LDA run on BeCa3O4 in I-42m, No. 121 finished: heat of formation = -2.9 eV atom⁻¹
PBEsol run on La4Te2SeS in P2/m finished: heat of formation = -1.9 eV atom⁻¹
r2SCAN+rVV10 run on Sr2SnSb2 in P4/mbm, No. 127 finished: heat of formation = -0.8 eV atom⁻¹
r2SCAN+rVV10 run on Sr3AlAs3 in Pnma finished: heat of formation = -1.3 eV atom⁻¹